crystal; space group; theory; temperature coefficient of resistivity at room temperature [% per K]; volume resistivity at 77 K [μΩ-cm]; 8 nm wire resistivity at room temperature along the best of three axes [μΩ-cm]; current-weighted carrier mean free path ℓ (300 K) [nm]; Drude relaxation time at room temperature [fs]; electronic part of the thermal conductivity at room temperature derived from the electrical resistivity via the W–F law [W m-1 K-1]
Er6Cu16Al7; Fm-3m; r²SCAN; 0.36; 9.8; 94; 5.6; 15; 13